Task: estimate the r2SCAN+rVV10 with HSE06 band edges result for V_{Se} in InSe3 (space group P1, triclinic) (at (0.98, 0.73, 0.35), Wyckoff 1a) (remark: further charges may be stable).
Answer: unpaired-spin count for q = +2 0.00, unpaired-spin count for q = +1 1, unpaired-spin count for q = 0 0.00, unpaired-spin count for q = -3 1 and unpaired-spin count for q = -4 0.00

Q: What does r2SCAN with HSE06 band edges give for Mg on Li's site in Li3SbO4 (space group P2/c) (site 2e at 0 0.07 0.25)?
A: The unpaired-spin count for q = +1 is 0.00, the unpaired-spin count for q = 0 is 1 and the unpaired-spin count for q = -1 is 0.00.

Task: estimate the r2SCAN with HSE06 band edges result for interstitial Sr in matlockite-type SrClF (space group P4/nmm) (remark: further charges may be stable).
Answer: unpaired-spin count for q = +2 0.00, unpaired-spin count for q = +1 1 and unpaired-spin count for q = 0 2

Q: What does r2SCAN with HSE06 band edges give for O_{i} in Ba2Mg(BO3)2 (space group R-3m, rhombohedral) (remark: further charges may be stable)?
A: The unpaired-spin count for q = 0 is 0.00, the unpaired-spin count for q = -1 is 1 and the unpaired-spin count for q = -2 is 0.00.